According to r²SCAN, Li5Cd4 [P-3m1] has a unit cell volume (Z = 1) of 165.9 Å³ and a volume per atom of 18.43 Å³. At the r2SCAN+rVV10 level, CuSe [C2/m] shows a unit cell volume of 139.9 Å³, a number of formula units Z of 4 and a volume per atom of 17.49 Å³. At the PET-MAD-S 1.6 (machine-learned potential) level, Bi2Sb2Se3Te3 [Cm] shows a unit cell volume of 638.4 Å³, a number of formula units Z of 2 and a volume per atom of 31.92 Å³. According to r2SCAN+U+rVV10, MoCs2Cl6 [Fm-3m] has a unit cell volume of 1060 Å³ and a number of atoms in the cell of 36. At the vdW-DF-cx level, GeO2 [Ibam] shows a unit cell volume (Z = 12) of 524.8 Å³ and a volume per atom of 14.58 Å³. According to r2SCAN+U+rVV10, CrSbBr6 [C2] has a unit cell volume (Z = 2) of 485.9 Å³. At the AM05 level, NiAs-type SnPt [P63/mmc] shows a unit cell volume (4 atoms) of 80.97 Å³. According to r²SCAN, SnSc2C [R-3m] has a unit cell volume (hexagonal axes) of 219.2 Å³, a number of formula units Z of 3 and a volume per atom of 18.27 Å³. According to GGA-PBEsol, NbTi3O8 [C2/m] has a unit cell volume (24 atoms) of 257.1 Å³. At the r²SCAN level, CdMgCa2As2Cl2 [P3m1] shows a unit cell volume of 209.0 Å³ and a number of formula units Z of 1. According to HSE06+D3, PtS2Cl2 [C2/m] has a unit cell volume (10 atoms) of 211.5 Å³ and a volume per atom of 21.15 Å³. According to r²SCAN, InCoZr [Pmma] has a unit cell volume of 321.8 Å³ and a number of formula units Z of 6. At the HSE level, PdTe2 [P-3m1] shows a unit cell volume of 73.33 Å³ and a number of formula units Z of 1. At the r²SCAN level, TiSi2-type Al2Ru shows a unit cell volume of 329.5 Å³, a number of atoms in the cell of 24 and a volume per atom of 13.73 Å³. At the GGA-PBEsol level, MgPb3S4 [Cmmm] shows a unit cell volume of 379.9 Å³, a number of atoms in the cell of 16 and a volume per atom of 23.75 Å³. At the r2SCAN+rVV10 level, Bi2SnTe4 [R-3m] shows a unit cell volume (hexagonal axes, 21 atoms) of 715.2 Å³.